| formula | symmetry | functional | result |
|---|---|---|---|
| Cd3ZnS3Se | P4/mmm | r2SCAN | unit-cell volume 161.0 Å³; number of formula units Z 1 |
| SrMgAg2Zn2 | P-3m1 | r2SCAN | unit cell volume (Z = 1) 130.1 Å³ |
| BaZrTe3 | Pnma | r2SCAN | cell volume (Z = 4) 702.2 Å³ |
| Ni6InAs | P4/mmm | MACE-MPA-0 (machine-learned potential) | cell volume V (8 atoms) 98.39 Å³; volume per atom 12.30 Å³ |
| NaRh2NbO6 | C2/m | r2SCAN | unit cell volume 268.6 Å³; number of atoms in the cell 20 |
| LiAg2PSe4 | I-4 | PBEsol | volume of the unit cell (16 atoms) 375.3 Å³; volume per atom 23.46 Å³ |
| AlGaV2O8 | Cm | PBEsol | cell volume (24 atoms) 262.2 Å³ |
| Sc2Y | I4/mmm | r2SCAN | volume of the conventional unit cell 166.3 Å³; number of formula units Z 2 |